Computed values

Q: What does r²SCAN+rVV10 give for LaBiSb (Cmcm)?
A: The electronic DOS at the Fermi energy is 0.44 per eV per atom.